Computed values

Crystal	Symmetry	Functional	Electron-phonon coupling strength λ	Mean free path l$_{e}$ of conduction electrons at 300 K [nm]
orthorhombic TaRuAl	Cmcm	r2SCAN	0.571	6.436
cubic ScAg$_{2}$In	Fm$\bar{3}$m	r2SCAN	0.332	8.176